First-principles data

With DFT-r2SCAN, we obtain for the (10-11) facet of hexagonal WSi2 (space group P6_222) (top layer Si, then WSi) a work function of 4.83 eV. Experimentally, WSi2 (I4/mmm) has a work function of 4.7 eV (300 K).